Compound & Symmetry & Case & Functional & Remark & Result \\
\hline
VP$_{5}$O$_{15}$ & P2$_{1}$/m & - & HSE & - & computed minimum vertical gap between the valence and conduction bands 1.75 eV \\
Y$_{3}$IrO$_{6}$ & R-3 & - & r²SCAN & - & 11 component of the elastic stiffness tensor in Voigt notation 286 GPa; 12 component of the elastic stiffness tensor in Voigt notation 141 GPa; 13 component of the elastic stiffness tensor in Voigt notation 127 GPa; 33 component of the elastic stiffness tensor in Voigt notation 85.8 GPa; 44 component of the elastic stiffness tensor in Voigt notation 62.1 GPa; 14 component of the elastic stiffness tensor in Voigt notation 0.9 GPa \\
Ni$_{3}$Te$_{4}$ & R-3m & at 5 GPa & GGA-PBEsol & - & density of states N(E) averaged over approximately E$_{F}$ ± 0.2 eV 0.660 states/eV per atom \\
Zn$_{2}$CoF$_{6}$ & R3 & - & r2SCAN+U & - & 11 component of the elastic stiffness tensor in Voigt notation 107 GPa; 12 component of the elastic stiffness tensor in Voigt notation 51.1 GPa; 13 component of the elastic stiffness tensor in Voigt notation 49.3 GPa; 33 component of the elastic stiffness tensor in Voigt notation 98.7 GPa; 44 component of the elastic stiffness tensor in Voigt notation 30.2 GPa; 14 component of the elastic stiffness tensor in Voigt notation -4.6 GPa \\
Al$_{6}$N$_{2}$P$_{3}$As & Cm & - & r²SCAN & doubtful & electron band mass 0.32 m₀ \\
LaPt$_{2}$Ga$_{2}$ & I4/mmm & - & r²SCAN & - & V/N 19.6 Å³ per atom \\
BaInMoF$_{6}$ & P-3 & - & r2SCAN+U & - & distance to the convex hull 111 meV/atom; ρ$_{calc}$ 4.82 g/cm3 \\
Co$_{3}$InSn$_{2}$ & P6/mmm & - & r²SCAN & - & ε$_{1}$ at 633 nm 3.1; imaginary permittivity ε″ at 633 nm 17 \\
SrSnSe$_{3}$ & Pnma & at T = 300 K & r2SCAN+rVV10 & - & 50% quantile of the κ$_{L}$-weighted phonon frequency distribution 44 cm-1; 90% quantile of the κ$_{L}$-weighted phonon frequency distribution 120 cm-1 \\
Sr$_{2}$AgZn$_{4}$In$_{3}$ & P-4m2 & - & r²SCAN & - & heat of formation -0.32 eV/atom \\
Y$_{3}$IrPd$_{2}$ & Cmmm & - & r²SCAN & - & 44 component of the elastic stiffness tensor in Voigt notation 37.2 GPa; 55 component of the elastic stiffness tensor in Voigt notation 37.1 GPa; 66 component of the elastic stiffness tensor in Voigt notation 36.8 GPa \\
Sn(AsO4)F & Pnma & electrons & r2SCAN with spin–orbit coupling & - & absolute Seebeck coefficient S(T = 900 K) at doping level N = 1e+18 cm⁻³ -514 uV/K; absolute Seebeck coefficient S(T = 900 K) at doping level N = 1e+19 cm⁻³ -318 uV/K; absolute Seebeck coefficient S(T = 900 K) at doping level N = 1e+20 cm⁻³ -140 uV/K \\
TiMoCN & I-4m2 & - & GGA-PBEsol & - & V/N 9.7 Å³ per atom \\
Zr$_{6}$BSb$_{2}$ & P-62m & - & r²SCAN & - & V$_{zz}$(B) -0.86 ×10²¹ V/m²; EFG asymmetry parameter η at the B site 0.00; magnitude of the B quadrupole coupling constant 0.842 MHz; highest-frequency B NQR line 0.421 MHz; V$_{zz}$(Sb) 0.55 ×10²¹ V/m²; EFG asymmetry parameter η at the Sb site 0.00 \\
Pb2SnGeP4 & I-4 & - & optB88-vdW & without LO-TO splitting & top zone-centre optical mode 326 cm-1 \\
K2CeTa5O15 & P4/mbm & - & HSE & - & maximum absolute site-projected moment within Ce spheres 0.96 μB \\
Ba$_{6}$SbB$_{3}$S$_{12}$ & P2$_{1}$/c & geometry from r2SCAN plus rVV10 nonlocal correlation & TASK & - & computed E$_{gap}$ 3.42 eV \\
BaAuGe$_{2}$ & Cmcm & - & r²SCAN & - & average Bader volume per Ba atom 26.5 Å³; average Bader volume per Au atom 25.6 Å³; average Bader volume per Ge atom 23.4 Å³ \\
dreyerite (BVO) & - & Sn$_\text{Bi}$, under the most favorable growth conditions for the defect & r2SCAN with HSE06 band edges & - & energy of formation for net charge 0 with the electron chemical potential at the VBM 1.85 eV; energy of formation for net charge -1 with the electron chemical potential at the VBM 3.88 eV \\
Al$_{2}$SeS$_{2}$ & I4$_{1}$md & - & r2SCAN+rVV10 and r2SCAN & - & 11 component of the elastic stiffness tensor in Voigt notation 81.6 GPa; 12 component of the elastic stiffness tensor in Voigt notation 12.0 GPa; 13 component of the elastic stiffness tensor in Voigt notation 15.8 GPa; 33 component of the elastic stiffness tensor in Voigt notation 56.5 GPa; 44 component of the elastic stiffness tensor in Voigt notation 25.1 GPa; 66 component of the elastic stiffness tensor in Voigt notation 13.0 GPa \\
Ag(HF$_{2}$)F$_{2}$ & Cmcm & - & r2SCAN+rVV10 & - & NN H–F separation 1.14 angstrom; NN Ag–F separation 1.89 angstrom \\
ZnS (100) [F-43m]/La$_{4}$Ti$_{3}$O$_{12}$ (10-14) [R-3] & - & - & r2SCAN+rVV10 with HSE06 band edges & - & valence band offset ΔE$_{v}$ (positive if lower in La$_{4}$Ti$_{3}$O$_{12}$) 1.50 eV; conduction band offset ΔE$_{c}$ (positive if lower in La$_{4}$Ti$_{3}$O$_{12}$) 0.41 eV \\
orthorhombic strontium bismuth titanate & - & - & HSE & - & computed E$_{gap}$ 4.09 eV \\
monoclinic gallium(III) oxide & - & Si$_\text{O}$, site multiplicity 4, Wyckoff letter i, coordinates 0.5, 0, 0.76 & r2SCAN with HSE06 band edges & further charges may be stable & PL FWHM (300 K, hole capture, initial charge +2) 0.68 eV \\